formula, symmetry, method, density [g/cm3], E_hull (compound itself excluded from the hull) [meV per atom]
BaLaAlTiO6, P4bm, DFT (PBEsol), 6.35, 27